* La2SbSe (P4/mmm): DFT (LDA) volume of the unit cell (4 atoms) 120.5 Å³
* TaLiO2 (P63/mmc): DFT-r2SCAN volume of the unit cell (Z = 2) 75.97 Å³